r²SCAN predicts that BiGa3(BO3)4 [R32] (at 300 K) has a lattice thermal conductivity (k_L) of 6.0 W/mK, a lattice thermal conductivity κ_pure of isotopically pure material of 6.0 W/mK, a κ_L at 100 nm grain size of 4.5 W/mK, a phonon thermal diffusivity D_ph of 2.2 mm²/s, a C_V/V of 2.68 MJ/(m³ K) and a heat-capacity-weighted anharmonic phonon linewidth as a percentage of frequency of 1.6.
r²SCAN+rVV10 predicts that In2Sn3F8 [C2/c] has a valence-band hole effective mass at an angle of 5° to the reciprocal axis c* of 1.2 m_0, a m_h* (5° from a) of 4.1 m_0 and a b-axis hole effective mass of 8.6 m_0.